r2SCAN+rVV10 predicts that tetragonal Bi2ZnSr(103) [I4/mmm, #139] (outermost layer Sr, subsurface Zn) has a work function of 2.95 eV. r2SCAN with HSE06 band edges predicts that interstitial H (H(i)) in orthorhombic TaSr2N3 [Cmc2_1, #36] has a trap level E_t − E_v (1+/1-) of 2.24 eV and a trap depth E_c − E_t (1+/1-) of 1.04 eV. rSCAN predicts that tetragonal PtRh [P4/mmm, #123] has a near-Fermi-level density of states (DOS, window half-width ≈ 0.2 eV) of 1.726 states/eV per atom. HSE06 predicts that KAu(IO3)4 [C2] has a calculated E_g (direct) of 3.78 eV, a calculated electronic band gap E_g with SOC included of 3.79 eV and a calculated spin-orbit-corrected direct band-gap energy of 3.82 eV. r2SCAN predicts that orthorhombic Ni12Nb3Ti(001) [Pmm2, #25] (no spin) has a surface formation energy of 2.35 J/m². r2SCAN+rVV10 predicts that DL-alanine (C3H7NO2) has an energy above the hull (EAH) of 75 meV atom⁻¹, an atomisation energy per atom of 4.38 eV/atom and a D_calc of 1.48 g/cm³. HSE06 predicts that orthorhombic potassium pentafluorotellurate (KTeF5) [Pbcm, #57] has a calculated E_g (direct) of 7.01 eV, a calculated electronic band gap E_g with SOC included of 6.79 eV and a calculated spin-orbit-corrected direct band-gap energy of 6.92 eV. r2SCAN gives tetragonal Ir4CaGe6 [I-42m, #121] a calculated band gap of 0.00 eV. PBEsol predicts that cubic AlNiCoNb [F-43m, #216] (-1% biaxial strain in the (001) plane) has a magnetic moment of 0.18 μB per atom. r2SCAN gives tetragonal AlPdSc2 [P4/mmm, #123] a calculated band gap of 0.00 eV. r2SCAN+rVV10 gives Bi4SnS7 [P21/m] an elastic tensor component C11 of 58.4 GPa, an elastic tensor component C12 of 27.4 GPa, an elastic tensor component C13 of 24.3 GPa, an elastic tensor component C22 of 90.8 GPa, an elastic tensor component C23 of 21.2 GPa and an elastic tensor component C33 of 32.5 GPa. PET-OMAD-S (machine-learned potential) gives tetragonal PbBeSb2 [I-42d, #122] (-1% biaxial strain in the (100) plane) a frequency of the lowest Γ-point optical mode (negative values denote imaginary frequencies) of 44.86 1/cm. r2SCAN predicts that GeO2-TiO2 glass (49 mol% TiO2, balance GeO2) (remark: a learned potential made the glass) has a total dielectric constant (electronic + ionic) of 11.108. HSE06 gives γ-indium(III) selenide [P6_1, #169] a calculated band gap of 1.95 eV. Experiment gives In2Se3 (P61) a band gap of 1.81 eV (γ). a fit to the RPA's screening (on r2SCAN's bands) predicts that orthorhombic Ti6Mg18O23 [Pmmm, #47] has an inverse screening length μ of 1.40 Å⁻¹. r2SCAN gives tetragonal ZnAg2SiTe4 [I-4, #82] a compression modulus of 47 GPa. r2SCAN predicts that orthorhombic PdV3N [Cmcm, #63] has a N_3d(E_F) of V in states/(eV·V atom) of 0.88, a N_4d(E_F) of Pd in states/(eV·Pd atom) of 0.33 and a N_2p(E_F) of N in states/(eV·N atom) of 0.040. r2SCAN predicts that orthorhombic Ga5Co2Ca [Immm, #71] (remark: metallic, and in good metals electrons carry most of the heat) has a Pugh's ductility index (B/G) of 2.10, a longitudinal sound velocity v_L of 4.53 km s⁻¹, a transverse speed of sound of 2.45 km s⁻¹, an average sound speed v_avg of 2.73 km s⁻¹, a Debye temperature θ_D of 320 K and a minimum lattice thermal conductivity of 0.81 W m-1 K-1. r2SCAN predicts that orthorhombic IrRhY2Ge2 [Pmc2_1, #26] has a Re(ε) at 633 nm of 6.7 and an imaginary part of the dielectric function at 633 nm of 12. r2SCAN predicts that orthorhombic Sn4RuLa2 [Amm2, #38] has a N_5d(E_F) of La in states/(eV·La atom) of 0.72, a N_4f(E_F) of La in states/(eV·La atom) of 0.11, a N_4d(E_F) of Ru in states/(eV·Ru atom) of 1.32, a N_5s(E_F) of Sn in states/(eV·Sn atom) of 0.062 and a N_5p(E_F) of Sn in states/(eV·Sn atom) of 0.42. PET-MAD-S 1.6 (machine-learned potential) gives hexagonal aluminum diboride (AlB2) [P6/mmm, #191] an E_form of -0.04 eV/atom. Measurements on it find a formation enthalpy of -16 kcal/mol (298 K). r2SCAN predicts that brownmillerite-type AlMnCa2O5 has a saturation magnetization of 0.43 T and a spin polarization P at the Fermi energy of 100 %. r2SCAN predicts that ScHfRuAl [P4mm] has an imaginary dielectric function ε_2 (interband only) at 0.5 eV of 25, an imaginary dielectric function ε_2 (interband only) at 0.75 eV of 27, an imaginary dielectric function ε_2 (interband only) at 1 eV of 24, an imaginary dielectric function ε_2 (interband only) at 1.25 eV of 27, an imaginary dielectric function ε_2 (interband only) at 1.5 eV of 28 and an imaginary dielectric function ε_2 (interband only) at 2 eV of 29. WC gives hexagonal SiSn [P-6m2, #187] (+1.6% biaxial strain in the (0001) plane, other dimensions held) a calculated band gap of 0.00 eV.